orthorhombic ZnP2 (Pna21) | r2SCAN | magnetic moment: 0.00 μB per formula unit
monoclinic Ag2CdGeO4 (C2/c) | r2SCAN | magnetic moment per formula unit: 0.00 μB
cubic IrMnCoSi (F-43m) | LDA (VWN) | total spin moment: 5.00 μB per formula unit
triclinic BeGaBS4 (P1) | HSEsol | net magnetic moment: 0.00 μB per formula unit
orthorhombic UMo2O8 (Pban) | r2SCAN+U | total magnetic moment: 0.00 μB per formula unit
monoclinic Ca3Cu2Si4O14 (C2/c) | r2SCAN | net magnetic moment: 0.00 μB/formula unit
tetragonal Ca2TiVO6 (P4/mmm) | SCAN (remark: another spin order may be lower) | net moment: 1.00 μB/formula unit
orthorhombic AlNbCl8 (Immm) | r2SCAN+rVV10 | total magnetic moment: 0.00 μB/formula unit
monoclinic FeNi6 (C2/m) | PBE (remark: another spin order may be lower) | magnetic moment per formula unit: 6.40 μB
VCl3 (C2/m) | r2SCAN+D3(BJ)+SOC (remark: another spin order may be lower) | magnetic moment: 2.00 μB per formula unit
monoclinic CaCu3Si2Ge2O12 (C2/m) | GAM (remark: another spin order may be lower) | total spin moment: 3.0 μB per formula unit
TaNi3 (P4/mmm) | r2SCAN | magnetic moment: 0.00 μB/formula unit
orthorhombic HfTiF8 (Amm2) | rev-vdW-DF2 | net moment: 0.00 μB/formula unit
cubic PoTe (Fm-3m) | r2SCAN | net magnetic moment: 0.00 μB/formula unit
K4LiMg2GaAs4 (I-42m) | r2SCAN+rVV10 | magnetic moment: 0.00 μB/formula unit
chrysoberyl (BeAl2O4) | r2SCAN | net magnetic moment: 0.00 μB/formula unit
trigonal VWS2Te2 (P3m1) | HSE06 (remark: another spin order may be lower) | magnetic moment: 1.00 μB per formula unit
Zr3Mo2Co2Si2 (Pnma) | r2SCAN (remark: the magnetic order is undecided) | total magnetic moment: 0.00 μB per formula unit
orthorhombic Sr2Pt8P (Amm2) | r2SCAN | total magnetization: 0.00 μB per formula unit
LiTlNpCl6 (P-31c) | r2SCAN+rVV10 | total magnetic moment per formula unit: 3.00 μB
tetragonal Ti10Mn8FeRu (I4/mmm) | PBEsol (remark: another spin order may be lower) | net moment: 4.51 μB/formula unit
orthorhombic BiVAs2Br2 (Pmm2) | optB88-vdW | total magnetic moment: 0.01 μB per formula unit
1T-HfS2 (P-3m1) | HSE06+D3 | total magnetization: 0.00 μB per formula unit
rhombohedral Ba2Pt (R-3m) | PBE | magnetic moment per formula unit: 0.00 μB
orthorhombic SiSe4 (Iba2) | r2SCAN+rVV10 | magnetic moment: 0.00 μB/formula unit
monoclinic CoTaTe3 (P21/m) | r2SCAN+rVV10 (remark: the magnetic order is undecided) | magnetic moment: 0.00 μB per formula unit
monoclinic CsTlWO4 (Cm) | HSEsol | total magnetic moment: 0.00 μB/formula unit
orthorhombic TlBi3O4I2 (Amm2) | r2SCAN | magnetic moment: 0.00 μB/formula unit
Mn3Ge (P63/mmc) | HISS | total magnetization: 10.58 μB per formula unit
tetragonal Pd4CoNiIn6 (I4/mmm) | HSEsol (remark: another spin order may be lower) | magnetic moment: 1.77 μB/formula unit
orthorhombic Fe3OF5 (Cmmm) | r2SCAN+U | total magnetic moment: 1.00 μB/formula unit
Ir3CdB4 (P63/m) | PBEsol | net moment per formula unit: 0.00 μB